Calculated properties

Ga3FeY3Ge2 (P-62m, #189) / r²SCAN+SOC / Y orbital moment for magnetization along the c axis -0.002 μ_B / Fe orbital moment for magnetization along the c axis 0.062 μ_B / Y orbital moment for magnetization along the a axis 0.000 μ_B / Fe orbital moment for magnetization along the a axis 0.047 μ_B
IrNi2Ti (P4/mmm, #123) / r²SCAN+SOC / Ti orbital moment for magnetization along the c axis -0.003 μ_B / Ir orbital moment for magnetization along the c axis 0.021 μ_B / Ti orbital moment for magnetization along the a axis -0.001 μ_B
CrMg6S8 (Fm-3m, #225) / r²SCAN+SOC / Cr orbital moment for magnetization along the a axis -0.032 μ_B
IrPtCu2 (R-3m) / r²SCAN+SOC / Cu orbital moment for magnetization along the c axis 0.001 μ_B / Pt orbital moment for magnetization along the a axis 0.009 μ_B / Cu orbital moment for magnetization along the a axis -0.005 μ_B